[Boltzmann equation in r2SCAN+rVV10] zinc-blende aluminium antimonide: Wigner coherence term as a fraction of the total lattice thermal conductivity at 300 K (r2SCAN, Boltzmann transport) = 1.00 %, lattice thermal conductivity anisotropy ratio κ_max/κ_min at 300 K (BTE, r2SCAN) = 1.00, lowest directional κ_L at 300 K (r2SCAN, phonon BTE) = 56.30 W m⁻¹ K⁻¹, mean phonon Γ/ω at 300 K (r2SCAN BTE) = 0.20 %, direction-averaged lattice thermal conductivity κ_L at 300 K from dispersion-corrected r2SCAN = 56.3 W m⁻¹ K⁻¹ [expt.: thermal conductivity = 0.56 W/(cm K)]